First-principles data

1. MnGe2 (space group Fmmm): r²SCAN (remark: doubtful) unit cell volume (12 atoms) 187.4 Å³
2. HfRhAs (space group Pnma): PBEsol unit cell volume 190.6 Å³, number of formula units Z 4
3. orthorhombic Ta-Co-Pd compound TaCoPd2 (space group Amm2, no. 38): r²SCAN unit cell volume 229.1 Å³, number of formula units Z 4, volume per atom 14.32 Å³
4. tetragonal Ti-Ag-Ga compound TiAgGa (space group P4/nmm, no. 129): PET-MAD-S 1.6 (machine-learned potential) unit cell volume 97.93 Å³, number of atoms in the cell 6